Calculated properties

Ta3N (R-3c), (01-12) surface / r2SCAN / WF: 4.10 eV